First-principles data

We ran r2SCAN on La₄Rh₇P₆ in Im3̄m, #229 and found that its bulk modulus B is 127 GPa.